- B1 F1 S1 (space group Pnnm, no. 58): HSE06+D3 net spin moment 0.0 μ_B/atom
- Ba1 F7 Fe1 Mn1 (space group P21/c, no. 14): r2SCAN+U net spin moment 0.0 μ_B/atom
- Co1 In1 La4 (space group C2/m, no. 12): DFT (r2SCAN) net spin moment 0.0 μ_B/atom
- BiCu3Co4O12 (space group Im-3): r2SCAN+U net spin moment 0.0 μ_B/atom
- Al1 Mo7 O12 (space group R-3, no. 148): r2SCAN+U net spin moment 0.0 μ_B/atom
- Co1 Ir1 Mg1 Sn1 (space group F-43m, no. 216): PBEsol+SOC net spin moment 0.1 μ_B/atom
- Mo1 Re1 Se6 Ti1 (space group P3m1, no. 156): LAK net spin moment 0.1 μ_B/atom
- Ce2 Cs2 S6 Y1 (space group C2/m, no. 12): r2SCAN+rVV10 net spin moment 0.1 μ_B/atom